Computed values

FeRh2Al3 (space group P4/mmm); PET-OMat-S (machine-learned potential) (remark: without LO-TO splitting); top zone-centre optical mode 380 1/cm
Mn3Ni7 (space group C2/m); DFT (PBEsol) (remark: not the ground state; without LO-TO splitting); top zone-centre optical mode 297 1/cm